Computed values

compound	symmetry	method	theoretical SOC-corrected band gap [eV]
GaCmI	P-3m1	r2SCAN+rVV10	0.00